DFT results

Compound & Symmetry & Functional & r2SCAN plasma frequency anisotropy ω$_p$,max/ω$_p$,mid \\
\hline
CsAuCl$_3$ & P4/mbm & r²SCAN & 8.1 \\